DFT results

At the r2SCAN+rVV10 level, Na<sub>2</sub>CdO<sub>2</sub> [I4/mmm] shows a unit cell volume (Z = 2) of 149.2 Å³.
According to r2SCAN, Li5ZnNbN4 [Pmmn] has a volume of the conventional unit cell of 224.2 Å³ and a number of formula units Z of 2.
According to MACE-MPA-0 (machine-learned potential), TaSi [Pm-3m] has a cell volume (2 atoms) of 32.06 Å³ and a volume per atom of 16.03 Å³.
According to r2SCAN, InGa<sub>2</sub>Al<sub>3</sub>N<sub>6</sub> [P3m1] has a unit cell volume of 138.5 Å³, a number of formula units Z of 1 and a volume per atom of 11.54 Å³.
According to WC, Pd [Fm-3m] has a unit cell volume of 58.80 Å³ and a number of atoms in the cell of 4.
At the r2SCAN+rVV10 level, AgSbTeSe [P3m1] shows a unit-cell volume of 114.5 Å³ and a number of formula units Z of 1.
According to r2SCAN, CsAs [C222<sub>1</sub>] has a volume of the unit cell of 639.8 Å³ and a number of formula units Z of 8.
According to r2SCAN, Li<sub>2</sub>CuO<sub>2</sub> [Immm] has a volume of the unit cell (10 atoms) of 96.90 Å³ and a volume per atom of 9.690 Å³.
At the MACE-MPA-0 (machine-learned potential) level, CuPt-ordered Ga<sub>2</sub>PAs shows a volume of the unit cell (hexagonal axes) of 266.5 Å³ and a number of formula units Z of 3.
According to PBE, Pb<sub>2</sub>TiMnO<sub>6</sub> [P4/mmm] has a volume of the unit cell of 120.7 Å³ and a number of atoms in the cell of 10.
According to PBEsol, SnSiO<sub>4</sub> [I-4] has a volume of the conventional unit cell (12 atoms) of 214.4 Å³.
According to r2SCAN, RbCuC2 [P4/mmm] has a unit cell volume of 99.46 Å³, a number of formula units Z of 1 and a volume per atom of 24.87 Å³.
At the LDA level, MgAg [R-3m] shows a unit cell volume (hexagonal axes) of 104.3 Å³ and a number of formula units Z of 3.
At the r2SCAN+rVV10 level, Gd<sub>3</sub>AlO<sub>6</sub> [Cmc2<sub>1</sub>] shows a volume of the unit cell of 540.0 Å³ and a number of formula units Z of 4.
At the SCAN level, rock-salt SiC [Fm-3m] shows a unit-cell volume of 65.60 Å³, a number of formula units Z of 4 and a volume per atom of 8.200 Å³.
At the r2SCAN level, HfN [P-6m2] shows a conventional cell volume (2 atoms) of 23.94 Å³.